crystal, symmetry, functional, result
Ca5Mg, "P4/mmm, #123", HSE06, cell volume 239.6 Å³; number of formula units Z 1
AsO8PScV, "Cm, #8", r2SCAN, cell volume 280.4 Å³; number of formula units Z 2; volume per atom 11.68 Å³
In2GeTe4, C2/m, PBEsol, cell volume 415.6 Å³; number of atoms in the cell 14
Sb3ScTe6, "C2/c, #15", r2SCAN+rVV10, cell volume 1332 Å³; number of atoms in the cell 40
PtS7Sn3Te, "R3m, #160", rev-vdW-DF2, "cell volume (hexagonal axes, 36 atoms) 898.1 Å³; volume per atom 24.95 Å³"
CI3Th2, "Ibam, #72", r2SCAN, cell volume 779.8 Å³; number of atoms in the cell 24; volume per atom 32.49 Å³
HfPtS2Te2, "Cm, #8", PBEsol, cell volume 566.0 Å³; number of formula units Z 4
As3Ga5N5Sb3, "Pm, #6", PBEsol, cell volume (16 atoms) 266.2 Å³
BaGaLaO4, "P212121, #19", r2SCAN, cell volume 430.1 Å³; number of formula units Z 4; volume per atom 15.36 Å³
B2 RuTa, -, PET-OMAD-S (machine-learned potential), cell volume (Z = 1) 30.93 Å³
CdDy2Pd2, "P4/mbm, #127", r2SCAN, cell volume (10 atoms) 216.4 Å³
rock salt LaSe, "Fm-3m, #225", MACE-MPA-0 (machine-learned potential), cell volume 227.1 Å³; number of atoms in the cell 8